At the r²SCAN+rVV10 level, SnCl2·2H2O [P21/c] shows a H a-axis RMS displacement at 298 K of 0.208 Å, an rms vibrational amplitude of H in the b direction at 298 K of 0.194 Å, a root-mean-square displacement of hydrogen along the c axis at 298 K of 0.210 Å, a Cl a-axis RMS displacement at 298 K of 0.174 Å, an rms vibrational amplitude of Cl in the b direction at 298 K of 0.157 Å and a root-mean-square displacement of chlorine along the c axis at 298 K of 0.157 Å.
At the r²SCAN+rVV10 level, tetragonal Ba2GeSb4S10 [#135] shows a root-mean-square displacement of barium along the c axis at 298 K of 0.120 Å, an rms displacement of Ba perpendicular to c at 298 K of 0.127 Å, a root-mean-square displacement of germanium along the c axis at 298 K of 0.096 Å, an rms displacement of Ge perpendicular to c at 298 K of 0.111 Å, a root-mean-square displacement of antimony along the c axis at 298 K of 0.131 Å and an rms displacement of Sb perpendicular to c at 298 K of 0.119 Å.
At the r²SCAN+rVV10 level, orthorhombic MgZnSe2 [#26] shows a Se a-axis RMS displacement at 298 K of 0.112 Å, an rms vibrational amplitude of Se in the b direction at 298 K of 0.112 Å and a root-mean-square displacement of selenium along the c axis at 298 K of 0.110 Å.
According to DFT (r2SCAN), Cs2HAsO4·2H2O [P21/c] has an As a-axis RMS displacement at 298 K of 0.133 Å, an rms vibrational amplitude of As in the b direction at 298 K of 0.132 Å, a root-mean-square displacement of arsenic along the c axis at 298 K of 0.141 Å, an O a-axis RMS displacement at 298 K of 0.172 Å, an rms vibrational amplitude of O in the b direction at 298 K of 0.180 Å and a root-mean-square displacement of oxygen along the c axis at 298 K of 0.198 Å.
According to DFT (r2SCAN), monoclinic BiRuTe [#14] has a Te a-axis RMS displacement at 298 K of 0.066 Å, an rms vibrational amplitude of Te in the b direction at 298 K of 0.064 Å and a root-mean-square displacement of tellurium along the c axis at 298 K of 0.065 Å.
According to DFT (r2SCAN), monoclinic La3Y13O24 [#5] has an O a-axis RMS displacement at 298 K of 0.078 Å, an rms vibrational amplitude of O in the b direction at 298 K of 0.078 Å and a root-mean-square displacement of oxygen along the c axis at 298 K of 0.078 Å.
According to r²SCAN+rVV10, orthorhombic K3PS4 [#62] has a K a-axis RMS displacement at 298 K of 0.159 Å, an rms vibrational amplitude of K in the b direction at 298 K of 0.182 Å, a root-mean-square displacement of potassium along the c axis at 298 K of 0.157 Å, a P a-axis RMS displacement at 298 K of 0.112 Å, an rms vibrational amplitude of P in the b direction at 298 K of 0.121 Å and a root-mean-square displacement of phosphorus along the c axis at 298 K of 0.112 Å.
At the r²SCAN+U level, orthorhombic SrLaNiO4 [#63] shows a Sr a-axis RMS displacement at 298 K of 0.074 Å, an rms vibrational amplitude of Sr in the b direction at 298 K of 0.064 Å, a root-mean-square displacement of strontium along the c axis at 298 K of 0.075 Å, a La a-axis RMS displacement at 298 K of 0.076 Å, an rms vibrational amplitude of La in the b direction at 298 K of 0.060 Å and a root-mean-square displacement of lanthanum along the c axis at 298 K of 0.073 Å.
According to DFT (r2SCAN), orthorhombic CsB3O5 [#19] has a Cs a-axis RMS displacement at 298 K of 0.136 Å, an rms vibrational amplitude of Cs in the b direction at 298 K of 0.158 Å, a root-mean-square displacement of cesium along the c axis at 298 K of 0.175 Å, a B a-axis RMS displacement at 298 K of 0.117 Å, an rms vibrational amplitude of B in the b direction at 298 K of 0.083 Å and a root-mean-square displacement of boron along the c axis at 298 K of 0.114 Å.
At the DFT (r2SCAN) level, monoclinic La2SiO5 [#15] shows an O a-axis RMS displacement at 298 K of 0.115 Å, an rms vibrational amplitude of O in the b direction at 298 K of 0.111 Å and a root-mean-square displacement of oxygen along the c axis at 298 K of 0.111 Å.
According to DFT (r2SCAN), stenonite (Sr2Al(CO3)F5) has a C a-axis RMS displacement at 298 K of 0.081 Å, an rms vibrational amplitude of C in the b direction at 298 K of 0.096 Å, a root-mean-square displacement of carbon along the c axis at 298 K of 0.087 Å, an O a-axis RMS displacement at 298 K of 0.088 Å, an rms vibrational amplitude of O in the b direction at 298 K of 0.129 Å and a root-mean-square displacement of oxygen along the c axis at 298 K of 0.096 Å.
According to r²SCAN+rVV10, rhombohedral Cs2LiScCl6 [#166] has a root-mean-square displacement of cesium along the c axis at 298 K of 0.154 Å, an rms displacement of Cs perpendicular to c at 298 K of 0.142 Å, a root-mean-square displacement of lithium along the c axis at 298 K of 0.151 Å, an rms displacement of Li perpendicular to c at 298 K of 0.179 Å, a root-mean-square displacement of scandium along the c axis at 298 K of 0.106 Å and an rms displacement of Sc perpendicular to c at 298 K of 0.114 Å.
At the DFT (r2SCAN) level, orthorhombic Ru2Ge3 [#60] shows a Ru a-axis RMS displacement at 298 K of 0.055 Å, an rms vibrational amplitude of Ru in the b direction at 298 K of 0.056 Å, a root-mean-square displacement of ruthenium along the c axis at 298 K of 0.053 Å, a Ge a-axis RMS displacement at 298 K of 0.077 Å, an rms vibrational amplitude of Ge in the b direction at 298 K of 0.081 Å and a root-mean-square displacement of germanium along the c axis at 298 K of 0.072 Å.
According to r²SCAN+rVV10, monoclinic Ba6PdS5 [#12] has a S a-axis RMS displacement at 298 K of 0.108 Å, an rms vibrational amplitude of S in the b direction at 298 K of 0.108 Å and a root-mean-square displacement of sulfur along the c axis at 298 K of 0.109 Å.
At the DFT (r2SCAN) level, Sr2Fe3O3S2 [Pbam] shows a Sr a-axis RMS displacement at 298 K of 0.097 Å, an rms vibrational amplitude of Sr in the b direction at 298 K of 0.086 Å, a root-mean-square displacement of strontium along the c axis at 298 K of 0.084 Å, a Fe a-axis RMS displacement at 298 K of 0.098 Å, an rms vibrational amplitude of Fe in the b direction at 298 K of 0.127 Å and a root-mean-square displacement of iron along the c axis at 298 K of 0.090 Å.
At the r²SCAN+rVV10 level, Ba3As2O [Pbam] shows an O a-axis RMS displacement at 298 K of 0.139 Å, an rms vibrational amplitude of O in the b direction at 298 K of 0.149 Å and a root-mean-square displacement of oxygen along the c axis at 298 K of 0.092 Å.